GGA-PBEsol predicts that Si$_2$TaTi (Pmm2, orthorhombic) has a unit-cell volume (Z = 1) of 59.63 Å³ and a volume per atom of 14.91 Å³. r²SCAN predicts that Ag$_2$Au$_4$Sn$_3$ (C2/m, monoclinic) has a unit-cell volume of 367.9 Å³ and a number of atoms in the cell of 18. r²SCAN predicts that BrCl$_3$CsLi$_2$Rb (Cm, monoclinic) has a unit-cell volume of 474.0 Å³ and a number of formula units Z of 2. optB86b-vdW predicts that cooperite (PtS) has a unit-cell volume of 74.96 Å³, a number of atoms in the cell of 4 and a volume per atom of 18.74 Å³. HSE predicts that Br$_2$Cl$_2$MgTl$_2$ (I4/mmm, tetragonal) has a unit-cell volume of 421.8 Å³ and a number of atoms in the cell of 14. HSE predicts that Fe$_2$MoNSc (P4/mmm, tetragonal) has a unit-cell volume of 66.30 Å³, a number of atoms in the cell of 5 and a volume per atom of 13.26 Å³. r²SCAN gives LiScS2 (C2) a unit-cell volume of 426.7 Å³ and a number of atoms in the cell of 24. r²SCAN gives AlCuMn (P4/nmm, tetragonal) a unit-cell volume of 70.48 Å³ and a number of atoms in the cell of 6. r²SCAN gives ordered In$_{0.5}$Ga$_{0.5}$N (P3m1, trigonal) a unit-cell volume (4 atoms) of 54.00 Å³ and a volume per atom of 13.50 Å³. SevenNet-0 (machine-learned potential) gives Te$_2$Zr (P$\bar{3}$m1, trigonal) a unit-cell volume of 91.47 Å³ and a number of atoms in the cell of 3. HSE predicts that Cu2CdGeTe2S2 (C2) has a unit-cell volume (16 atoms) of 386.6 Å³. vdW-DF3-opt2 gives P$_2$S (P2$_1$/m, monoclinic) a unit-cell volume (Z = 2) of 117.2 Å³ and a volume per atom of 19.53 Å³. r2SCAN+rVV10 predicts that As$_3$KMg$_2$Zn$_2$ (R$\bar{3}$m, rhombohedral) has a unit-cell volume (hexagonal axes) of 552.2 Å³ and a number of atoms in the cell of 24. r2SCAN+rVV10 predicts that Sb$_4$Sn (R$\bar{3}$m, rhombohedral) has a unit-cell volume (hexagonal axes, 15 atoms) of 432.0 Å³. PET-OMat-S (machine-learned potential) gives ordered TaAs$_{0.5}$P$_{0.5}$ (Imm2, orthorhombic) a unit-cell volume (8 atoms) of 134.0 Å³ and a volume per atom of 16.74 Å³. RPBE gives GaN$_6$Sc$_5$ (P2/m, monoclinic) a unit-cell volume of 138.5 Å³ and a number of formula units Z of 1. r²SCAN gives CdI$_6$K$_2$Sn (R3, rhombohedral) a unit-cell volume (hexagonal axes) of 1286 Å³, a number of atoms in the cell of 30 and a volume per atom of 42.86 Å³. r²SCAN predicts that Sm6OsO12 (R-3) has a unit-cell volume (hexagonal axes) of 828.8 Å³ and a number of atoms in the cell of 57. r2SCAN+rVV10 gives Ga2AlN2P (P63mc) a unit-cell volume of 166.6 Å³, a number of atoms in the cell of 12 and a volume per atom of 13.89 Å³. GGA-PBE predicts that Ba$_2$O$_6$TiZr (P4/mmm, tetragonal) has a unit-cell volume of 142.5 Å³, a number of formula units Z of 1 and a volume per atom of 14.25 Å³. r2SCAN+rVV10 gives O$_9$Te$_4$ (R$\bar{3}$, rhombohedral) a unit-cell volume (hexagonal axes) of 1089 Å³ and a number of atoms in the cell of 78. HSE predicts that Ag$_2$O$_{19}$W$_6$ (Cmc2$_1$, orthorhombic) has a unit-cell volume of 1481 Å³ and a number of atoms in the cell of 108. Stillinger-Weber (force field) predicts that SSeZn$_2$ (P2, monoclinic) (remark: doubtful: it relaxed to a cell whose proportions differ from the given one's by over 8%) has a unit-cell volume of 241.7 Å³ and a number of formula units Z of 3. PET-MAD-S 1.6 (machine-learned potential) predicts that AsIn$_3$NP (P3m1, trigonal) has a unit-cell volume (Z = 1) of 137.4 Å³. GGA-PBEsol gives Co$_9$Cu$_5$ (Amm2, orthorhombic) a unit-cell volume (28 atoms) of 299.6 Å³. PET-OMat-S (machine-learned potential) gives HfO$_8$VZr$_2$ (I$\bar{4}$2m, tetragonal) a unit-cell volume of 269.9 Å³ and a number of atoms in the cell of 24. r²SCAN predicts that Sr2ZnAl6 (C2/m) has a unit-cell volume (Z = 2) of 389.0 Å³. r²SCAN gives EuMo$_2$O$_8$Tl (P4/nnc, tetragonal) a unit-cell volume (24 atoms) of 371.8 Å³. GFN1-xTB (tight binding) gives omega-Ti a unit-cell volume of 54.79 Å³ and a number of atoms in the cell of 3. SevenNet-l3i5 (machine-learned potential) predicts that Cu2CdTiSeS3 (P1) has a unit-cell volume (Z = 1) of 171.9 Å³. MACE-MPA-0 (machine-learned potential) gives one-dimensional long-period superstructure Cu$_3$Pd (P4/mmm, tetragonal) a unit-cell volume (28 atoms) of 361.7 Å³. SevenNet-0 (machine-learned potential) predicts that Cu$_2$LaO$_4$Y (P$\bar{3}$m1, trigonal) has a unit-cell volume of 136.5 Å³ and a number of formula units Z of 1.